DFT results

Formula  Space group  Theory  Result
monoclinic NaYMnWO6  P21  r2SCAN+U  absolute value of the spin moment μS at the Mn site (SOC included) 4.16 μ_B
monoclinic Na3NpS4  P2/c  DFT (r2SCAN)  absolute value of the spin moment μS at the Np site (SOC included) 2.19 μ_B
tetragonal TaFe2Pd9  P4/mmm  DFT (r2SCAN)  absolute value of the spin moment μS at the Fe site (SOC included) 3.63 μ_B
rhombohedral KIn2PuBr6  R3  r2SCAN+rVV10  absolute value of the spin moment μS at the Pu site (SOC included) 4.63 μ_B; net spin magnetisation including spin-orbit coupling 4.86 μB per formula unit
TaVRu  I4mm  DFT (r2SCAN)  absolute value of the spin moment μS at the V site (SOC included) 0.48 μ_B
orthorhombic Ti2Pd5Au  Pbam  DFT (r2SCAN)  absolute value of the spin moment μS at the Ti site (SOC included) 0.59 μ_B
tetragonal YbRuGe  P4/nmm  DFT (r2SCAN)  absolute value of the spin moment μS at the Yb site (SOC included) 0.14 μ_B; net spin magnetisation including spin-orbit coupling 0.13 μB per formula unit
orthorhombic MnIrZn4  Cmcm  DFT (r2SCAN)  absolute value of the spin moment μS at the Mn site (SOC included) 3.88 μ_B
Pd4Pt3Ag2  C2/m  DFT (r2SCAN)  absolute value of the spin moment μS at the Pd site (SOC included) 0.00 μ_B; net spin magnetisation including spin-orbit coupling 0.00 μB per formula unit
orthorhombic V2MnIr3  Cmmm  DFT (r2SCAN)  absolute value of the spin moment μS at the V site (SOC included) 1.00 μ_B; absolute value of the spin moment μS at the Mn site (SOC included) 3.37 μ_B; net spin magnetisation including spin-orbit coupling 1.33 μB per formula unit
tetragonal Na2WF6  P42/mnm  r2SCAN+U  absolute value of the spin moment μS at the W site (SOC included) 0.90 μ_B; net spin magnetisation including spin-orbit coupling 1.94 μB per formula unit
tetragonal Fr2PtO2  I4/mmm  r2SCAN+rVV10  absolute value of the spin moment μS at the Pt site (SOC included) 0.67 μ_B; absolute value of the spin moment μS at the O site (SOC included) 0.44 μ_B
tetragonal Ra2VSi2O8  P4bm  r2SCAN+U  absolute value of the spin moment μS at the V site (SOC included) 0.72 μ_B
monoclinic RbAm(NH2)3  C2/c  DFT (r2SCAN)  absolute value of the spin moment μS at the Am site (SOC included) 5.99 μ_B
monoclinic Fr2AmF7  C2/c  DFT (r2SCAN)  absolute value of the spin moment μS at the Am site (SOC included) 3.51 μ_B; net spin magnetisation including spin-orbit coupling 3.83 μB per formula unit
monoclinic Tl2MnCl4  P21/m  r2SCAN+U+rVV10  absolute value of the spin moment μS at the Mn site (SOC included) 4.28 μ_B